DFT results

crystal; space group; method; lowest ω_opt(Γ) (< 0 if imaginary) [cm^-1]; basal-plane resistivity due to electron-phonon scattering at 300 K [μΩ cm]; c-axis ρe-ph at 300 K [μΩ cm]; electron-phonon coupling strength λ; electron mean free path λ (300 K) [nm]
YAg2B2C; I4/mmm; GGA-PBEsol; 65.97; 17.69; 20.86; 0.424; 8.447